## inyoite (CaB3O3(OH)5·4H2O)
HSE06+D3 results
a-axis lattice constant: 8.302 Å
length of lattice vector b: 11.978 Å
c-axis length: 10.525 Å
lattice parameter β: 114.55 deg

## monoclinic Sb2SeS2 (C2/m)
r²SCAN+rVV10 results
convex hull distance ΔE_hull: 57 meV per atom
cohesive energy Ec: 3.14 eV per atom
density: 4.84 g cm⁻³
E_form (SOC): -0.243 eV per atom

## hexagonal InSnSb (P6_3mc)
r2SCAN results
mean atomic volume: 29.8 Å^3/atom

## monoclinic Mg2ScTa3N6 (C2/m)
r2SCAN results
magnitude of the Sc quadrupole coupling constant: 3.90 MHz
highest ν_NQR(Sc): 0.808 MHz

## orthorhombic RaSnWO6 (Cmcm)
r2SCAN results
density: 7.12 g cm⁻³
energy relative to competing phases: 113 meV per atom
cohesive energy Ec: 5.70 eV per atom

## tetragonal Ca2Ti2As2OCl2 (I4/mmm)
PBEsol+DMFT results
maximum long-time d-shell magnetic moment in the paramagnetic phase: 0.326 Bohr magnetons
largest equal-time local magnetic moment of any d shell: 1.495 Bohr magnetons
quasiparticle mass enhancement: 1.431

## orthorhombic Sr3YScAs4 (Pnma)
r2SCAN results
density: 4.45 g cm⁻³
energy relative to competing phases: 93 meV per atom
cohesive energy Ec: 4.21 eV per atom

## tetragonal Nb5Ru (P4/mmm), ε_biax = -2% in the (001) plane
PBEsol results
mean atomic volume: 16.4 Å^3/atom